DFT results

| Crystal | Space group | Functional | Result |
|---|---|---|---|
| chalcopyrite ZnGeSb$_2$(110) surface | - | PBEsol | work function Φ 4.60 eV |
| iron niobium selenide (FeNb$_2$Se$_6$) | C2/m | r2SCAN+rVV10 | C44 13.4 GPa; C55 13.1 GPa; C66 10.1 GPa; C15 2.9 GPa; C25 3.0 GPa; C35 11.7 GPa |